Calculated properties

SiO2 (No. 141) | vdW-DF2 | energy relative to the C2/m phase: 5.87 meV per atom